Computed values

At the r2SCAN+rVV10 level, Ge<sub>5</sub>ITe<sub>4</sub> (space group I4/mmm, tetragonal) shows an a-axis plasma frequency of 4.12 eV, a b-axis plasma frequency of 4.12 eV, a plasma energy along the c direction of 3.01 eV and an intraband plasma frequency maximised over crystal directions of 4.12 eV.

At the r2SCAN+rVV10 level, Rh<sub>4</sub>Sb<sub>2</sub>Sr (space group I4/mcm, tetragonal) shows an a-axis plasma frequency of 2.13 eV, a b-axis plasma frequency of 2.13 eV, a plasma energy along the c direction of 2.58 eV and an intraband plasma frequency maximised over crystal directions of 2.58 eV.